Simulation summary

Formula; Space group; Method; Result
Pd12MnSc3; P4/mmm; r2SCAN meta-GGA; "energy above hull 6 meV/atom; cohesive energy 4.77 eV/atom; states at Fermi level 0.71 per eV per atom; unenhanced Sommerfeld coefficient 26.9 mJ/(mol K²); density 9.83 g/cm³"
Pt2Ru; Immm; r2SCAN meta-GGA; "energy above hull 46 meV/atom; cohesive energy 5.86 eV/atom; states at Fermi level 1.24 per eV per atom; unenhanced Sommerfeld coefficient 8.76 mJ/(mol K²); density 18.41 g/cm³; formation energy with spin-orbit coupling 0.022 eV/atom"
Pt4CrY2Ge3; P-4m2; r2SCAN meta-GGA; "energy above hull 57 meV/atom; cohesive energy 5.49 eV/atom; states at Fermi level 0.61 per eV per atom; unenhanced Sommerfeld coefficient 14.3 mJ/(mol K²); density 11.12 g/cm³; formation energy with spin-orbit coupling -0.869 eV/atom"
Co2LaSbN; Cmcm; r2SCAN meta-GGA; "energy above hull 74 meV/atom; cohesive energy 4.73 eV/atom; states at Fermi level 0.52 per eV per atom; unenhanced Sommerfeld coefficient 6.15 mJ/(mol K²); density 8.01 g/cm³; formation energy with spin-orbit coupling -0.590 eV/atom"
GaPt9Hf2; P4/mmm; r2SCAN meta-GGA; "energy above hull 0.0 meV/atom; cohesive energy 6.50 eV/atom; states at Fermi level 0.34 per eV per atom; unenhanced Sommerfeld coefficient 9.7 mJ/(mol K²); density 19.22 g/cm³; formation energy with spin-orbit coupling -0.909 eV/atom"
Zr6NS; R32; r2SCAN meta-GGA; "energy above hull 50 meV/atom; cohesive energy 6.18 eV/atom; states at Fermi level 0.58 per eV per atom; unenhanced Sommerfeld coefficient 10.96 mJ/(mol K²); density 6.14 g/cm³"
InSc4C2Sb; P-6m2; r2SCAN meta-GGA; "energy above hull 12 meV/atom; cohesive energy 5.31 eV/atom; states at Fermi level 0.30 per eV per atom; unenhanced Sommerfeld coefficient 5.60 mJ/(mol K²); density 5.00 g/cm³; formation energy with spin-orbit coupling -0.777 eV/atom"
Ga2PdV; P4/mmm; r2SCAN meta-GGA; "energy above hull 72 meV/atom; cohesive energy 4.02 eV/atom; states at Fermi level 0.35 per eV per atom; unenhanced Sommerfeld coefficient 3.32 mJ/(mol K²); density 8.57 g/cm³"